Simulation summary

r2SCAN+rVV10 predicts that C15H11NO3S (space group P-1) has an energy above the convex hull of 243 meV atom⁻¹, a cohesive energy Ec of 5.23 eV/atom and a theoretical density of 1.48 g/cm³. r2SCAN+rVV10 predicts that Na2TlBi3 (space group P-3m1) has a shear modulus of elasticity of 8 GPa and an E-modulus of 21 GPa. DFT-r2SCAN gives Ti8FeCu3 (space group P4/mmm) an unscreened Drude plasma energy of 3.36 eV, a smallest principal value of unscreened ħω_p of 2.25 eV, a lowest plasmon energy of 15.96 eV, a LSPR quality factor −ε′/ε″ (λ = 633 nm) of 0.01, a percentage of solar radiation absorbed by an opaque slab of 40 % and a T_lum (film thickness 10 nm) of 16 %. DFT-r2SCAN gives Mg4HfIn7 (space group P-3m1) a N(EF) including spin-orbit coupling of 0.46 per eV per atom.